Q: What does rigid-ion Morse (force field) give for monoclinic Al4GeO8 [C2/m]?
A: The volume of the conventional unit cell (Z = 2) is 248.9 Å³.

Q: What does HSE06 give for hexagonal SrHOBr [P6_3mc]?
A: The unit cell volume is 163.2 Å³, the number of atoms in the cell is 8 and the volume per atom is 20.40 Å³.

Task: estimate the MS-B86bl result for cubic GaZr3C [Pm-3m].
Answer: volume of the unit cell (5 atoms) 91.31 Å³

Task: estimate the PET-MAD-S 1.6+D3(BJ) (machine-learned potential) result for trigonal Cd2BaCSe [P3m1].
Answer: unit cell volume (Z = 1) 116.8 Å³

Q: What does r²SCAN give for SnO2 [P21]?
A: The unit cell volume is 266.6 Å³ and the number of formula units Z is 4.

Task: estimate the r²SCAN+rVV10 result for rhombohedral dibismuth tritelluride [R-3m].
Answer: unit-cell volume (hexagonal axes) 525.9 Å³, number of atoms in the cell 15 and volume per atom 35.06 Å³

Q: What does HSE06+D3 give for orthorhombic BiMg2CsTe [Pnma]?
A: The cell volume (20 atoms) is 666.0 Å³.

Q: What does r²SCAN give for monoclinic Ta2TbSmNd4N8 [C2/m]?
A: The unit cell volume (64 atoms) is 930.6 Å³.

Task: estimate the revPBE result for tetragonal TiGe [P4/nmm].
Answer: cell volume 68.88 Å³ and number of formula units Z 2

Q: What does r²SCAN+D4 give for Rb2LaBiTe4 [P2/m]?
A: The volume of the unit cell (Z = 1) is 319.0 Å³.

Q: What does r²SCAN+D3(BJ) give for MgSn3Zn2O6 [Cmm2]?
A: The cell volume V is 415.4 Å³ and the number of atoms in the cell is 24.

Q: What does r²SCAN give for ZnGa5Ge2N8 [P-42m]?
A: The volume of the conventional unit cell (16 atoms) is 184.8 Å³.